At the r2SCAN meta-GGA level, WN (P6₃mc, #186) shows a 300 K lattice-scattering resistivity in the basal plane of 72.56 uOhm cm, a ρ_c (phonon-limited, 300 K) of 43.04 uOhm cm, an electron-phonon coupling strength λ of 1.722 and an electronic mean free path ℓ at 300 K of 1.545 nm.

According to DFT (PBEsol), Zr3Au (P4/mmm) has a 300 K lattice-scattering resistivity in the basal plane of 34.33 uOhm cm, a ρ_c (phonon-limited, 300 K) of 55.16 uOhm cm, an electron-phonon coupling strength λ of 0.372 and an electronic mean free path ℓ at 300 K of 5.106 nm.

At the r2SCAN meta-GGA level, V2WTa2 (R-3m) shows a 300 K lattice-scattering resistivity in the basal plane of 19.30 uOhm cm, a ρ_c (phonon-limited, 300 K) of 19.99 uOhm cm, an electron-phonon coupling strength λ of 0.869 and an electronic mean free path ℓ at 300 K of 3.030 nm.

According to r2SCAN meta-GGA, NbIrNiZn (I-4m2, #119) (remark: doubtful) has a 300 K lattice-scattering resistivity in the basal plane of 33.86 uOhm cm, a ρ_c (phonon-limited, 300 K) of 65.22 uOhm cm, an electron-phonon coupling strength λ of 0.128 and an electronic mean free path ℓ at 300 K of 30.55 nm.